MnGeSe3 in R-3, at 600 K | r2SCAN+rVV10 (remark: metallic, and in good metals electrons carry most of the heat; the lattice part leaves out scattering by electrons, so may be too high) | κL along a 2.5 W m-1 K-1 | κph ∥ b 2.5 W m-1 K-1 | c-axis lattice thermal conductivity 0.56 W m-1 K-1
Fm-3m Al (100) with a Fd-3m MgAl2O4 (100) overlayer | r2SCAN+rVV10 (remark: this method missed its lab check) | out-of-plane ε∞ of the film 2.94
LaCrAs2 in R-3m | DFT (r2SCAN) | volume-normalised absorption cross-section of a small spherical particle in water over 400–700 nm 13 μm²/μm³ | volume-normalised absorption cross-section of a small spherical particle in water over 700–1350 nm 3.6 μm²/μm³
ScVO2(SeO3)2 in P2_1/c | DFT (r2SCAN) | hole–LO-phonon Fröhlich coupling αh 7.52 | average longitudinal optical (LO) phonon energy 62 meV
HgZn3S3Se in P3m1 | DFT-LDA | V/N 20.6 Å^3/atom
a-Si0.54Ge0.22Ti0.16B0.08O1.96 | r2SCAN+rVV10 (remark: a learned potential made the glass) | volumetric mass density 2.620 g/cm³ | tensile modulus 53.613 GPa | ⟨CN_cation⟩ 3.990 | average bond distance 1.671 Å | formation energy per atom -2.685 eV atom⁻¹
(111)-oriented Ni2B surface in Fm-3m, 8.3 Å film | DFT (PBEsol) | calculated energy band gap 0.00 eV [experiment: bulk Ni2B (I4/mcm): band gap = 0 eV (metallic, no gap)]
PbSnO3/BiLuO3 heterojunction on a (001) BiLuO3 substrate | a dielectric-dependent hybrid with spin–orbit coupling (remark: this method failed a lab check: barrier for electrons) | conduction band offset Ec(BiLuO3) − Ec(PbSnO3) 0.986 eV